DFT results

At the DFT-HSE06 level, K3TlNp2O9 (P-3m1) shows a calculated smallest direct band-gap energy E_g,dir of 3.28 eV.